Simulation summary

crystal  symmetry  method  result
C9H14ClN3O3  P2_1, monoclinic  r2SCAN+rVV10  field gradient Vzz (Cl) 2.18 ×10²¹ V/m²; field gradient's asymmetry (Cl) 0.53; quadrupole coupling size (Cl) 4.32 MHz; highest NQR line (Cl) 2.26 MHz
ScTiAl4  F-43m, cubic  r2SCAN  field gradient Vzz (Sc) 0.00 ×10²¹ V/m²; field gradient Vzz (Ti) 0.00 ×10²¹ V/m²; field gradient Vzz (Al) 0.31 ×10²¹ V/m²; field gradient's asymmetry (Al) 0.00; quadrupole coupling size (Al) 1.09 MHz; highest NQR line (Al) 0.327 MHz